DFT results

With r2SCANh, we obtain for TiAg16Si7S24 [#1] a unit cell volume (48 atoms) of 1040 Å³.

Calculations on Sc2Y4C3 [#12] with r2SCAN meta-GGA yield a unit cell volume (Z = 2) of 385.4 Å³.

Calculations on InZn2 [#194] with r2SCAN meta-GGA yield a cell volume of 226.1 Å³, a number of formula units Z of 4 and a volume per atom of 18.84 Å³.

Calculations on NiAs-type CrTe with SevenNet-l3i5 (machine-learned potential) yield a cell volume (Z = 2) of 93.25 Å³ and a volume per atom of 23.31 Å³.